DFT results

O2V(M1) (P21/c), (011) surface
functional: r2SCAN
surface energy γ: 0.31 J/m²

As2Ca3Rh (Pnma)
functional: r2SCAN
plasma frequency: 1.77 eV
root-mean-square Fermi velocity: 2.91 ×10⁵ m/s
interconnect figure of merit ρλ: 48.4 ×10⁻¹⁶ Ω m²
smallest principal plasma frequency: 0.48 eV
Drude plasma energy (maximum over directions): 2.95 eV
ρλ product along the best axis: 18.4 ×10⁻¹⁶ Ω m²